Simulation summary

Compound  Symmetry  Theory  Result
AlBSb2  Pmma  rev-vdW-DF2  unit cell volume (8 atoms) 209.7 Å³
CoCuAl2  Cmme  r2SCAN+rVV10  unit cell volume 193.0 Å³; number of formula units Z 4
Pt2AgAuGa4  Pm  DFT-r2SCAN  unit cell volume 133.9 Å³; number of formula units Z 1
lithium metagermanate  Cmc21  DFT (LDA)  unit cell volume (24 atoms) 249.5 Å³; volume per atom 10.40 Å³
cadmium sulfite  P21/m  DFT-r2SCAN  unit cell volume 125.4 Å³; number of atoms in the cell 10
Na2AcYS4  P2/m  MS-PBEl  unit cell volume (8 atoms) 205.3 Å³
TaSn2  I4/mcm  PET-OMat-S (machine-learned potential)  unit cell volume 274.3 Å³; number of formula units Z 4
AgBaOH  P4/nmm  MACE-MPA-0 (machine-learned potential)  unit cell volume 132.1 Å³; number of atoms in the cell 8
MgCrV2O6  R3  r2SCAN+rVV10  unit cell volume (hexagonal axes) 292.2 Å³; number of atoms in the cell 30; volume per atom 9.740 Å³
NbW2Mo2C5  P3m1  OFR2  unit cell volume 105.8 Å³; number of formula units Z 1
ordered PdGe0.25Si0.75  Pmc21  DFT-PBEsol  unit cell volume (16 atoms) 237.8 Å³
AgInCl3Br  P1  DFT (LDA)  unit cell volume 162.4 Å³; number of atoms in the cell 6; volume per atom 27.07 Å³